First-principles data

SrTiO₃(110) grown on RuSb₂(110) was studied in r2SCAN+rVV10, where its W_sep equals 0.59 J m⁻², its d_min (film–substrate) equals 2.08 angstrom and its interface dipole (ID) equals -0.52 eV.

Ra2VSi2O8 [P4bm] was studied in r2SCAN+U, where its enthalpy of formation equals -3.12 eV atom⁻¹.

beta-indium(III) iodate was studied in r2SCAN+rVV10, where its enthalpy of formation equals -0.66 eV atom⁻¹.

Na2PbCeBr8 [P2/m] was studied in r2SCAN+rVV10, where its energy above the convex hull equals 44 meV atom⁻¹, its cohesion energy equals 3.35 eV atom⁻¹, its ρ equals 4.30 g/cm3 and its formation energy per atom including spin-orbit coupling equals -1.528 eV atom⁻¹.

Within revPBE, triclinic niobium(V) bromide [P1̄, No. 2] (remark: it relaxed far from the starting structure) is found to have a unit cell dimension a of 8.798 angstrom, a length of lattice vector b of 10.021 angstrom, a lattice parameter c of 11.200 angstrom, an α of 112.87 degrees, an angle β between lattice vectors a and c of 81.76 degrees and a unit cell angle ∠(a, b) of 120.10 degrees.

orthorhombic CoPt₅ [Amm2, No. 38] was studied in r2SCAN, where its largest spin magnetic moment in an atom-centered sphere equals 2.31 Bohr magnetons.

Within r2SCAN with HSE06 band edges, B vacancy in Mg8B5N10I [Imma] (site 8h at 0 0.11 0.1) is found to have a zero-phonon energy for hole capture at a centre of charge +1 of 2.08 eV and a classical barrier ΔEb for non-radiative hole capture in the +1 charge state of 0.00 eV.

Within r2SCAN, monoclinic Ba₃In₂Al₂ [C2/m, No. 12] is found to have a ⟨ε2^inter⟩ (800–2500 nm) of 22.

Within r2SCAN+DMFT at 600 K with a fixed double counting, cubic NiPd₆Sb [Fm3̄m, No. 225] (double counting: fixed, bands: r2scan, kelvin: 600) is found to have a magnetic-ion share of the DMFT DOS at the gap edge where that share is smaller (0 if gapless or if a wide band sets the gap) of 0.00 %.

monoclinic MnRhTe₄ [P2/m, No. 10] was studied in r2SCAN, where its ⟨γ⟩_Wulff equals 0.32 J m⁻², its Wulff area ratio A_{hkl}/A_total for the dominant form equals 35 %, its flatness of the minimum-surface-energy crystal shape equals 1.72, its elongation of the Wulff shape equals 1.14, its sphericity of the Wulff shape equals 0.86 and its formation energy of a 5-nanometer particle equals -0.306 eV atom⁻¹.

Within r2SCAN, tetragonal Pd₂Pt₃Ag [P4/mmm, No. 123] is found to have a mean atoms-in-molecules (AIM) charge on Pd of 0.15 e, a mean atoms-in-molecules (AIM) charge on Pt of -0.18 e and a mean atoms-in-molecules (AIM) charge on Ag of 0.25 e.

monoclinic AlB₃P₃As [Pm, No. 6] was studied in SevenNet-l3i5 (machine-learned potential), where its lowest ω_opt(Γ) (< 0 if imaginary) equals 112.7 cm⁻¹.

amorphous Si59Zn26B15 oxide was studied in r2SCAN+rVV10 (remark: a learned potential made the glass), where its mass density equals 2.791 g/cm3, its Young's modulus E equals 62.894 GPa, its mean coordination of the cations equals 3.922, its avg. bond length equals 1.699 angstrom and its ΔEf equals -2.607 eV atom⁻¹.

Within r2SCAN+rVV10, monoclinic K₂Ni(C₄O₂S₂)₂·2H₂O [P2₁/c, No. 14] is found to have a magnitude of the Ni quadrupole coupling constant of 71.8 MHz and a position of the highest-frequency peak in the nickel NQR spectrum of 36.9 MHz.

amorphous Si67P28K5 oxide was studied in r2SCAN+rVV10 (remark: a learned potential made the glass; the cells have voids), where its mass density equals 2.33 g/cm3.

Ho2Co3Ga9 [Cmcm] was studied in r2SCAN, where its shortest Co–Ga distance equals 2.47 angstrom and its shortest Ho–Ga distance equals 2.94 angstrom.